Simulation summary

At the DFT (r2SCAN) level, PtPd4Zr2 (C2/m) shows an elastic stiffness constant C46 of -0.5 GPa.
At the r²SCAN+U level, CrZnBaF7 (P2_1/c) shows an elastic stiffness constant C46 of -7.6 GPa.
According to r²SCAN+rVV10, AuSr2As (Fm-3m) has an elastic stiffness constant C11 of 108 GPa, an elastic stiffness constant C12 of 19.7 GPa and an elastic stiffness constant C44 of 23.5 GPa.
According to DFT (r2SCAN), Cr5TlS8 (C2/m) has an elastic stiffness constant C46 of 10.1 GPa.